Computed values

r²SCAN gives Ga4Al2O9 (space group P-3c1) a rms displacement along one axis at 0 K (Ga) of 0.035 Å, a rms displacement along one axis at 0 K (Al) of 0.042 Å and a rms displacement along one axis at 0 K (O) of 0.049 Å.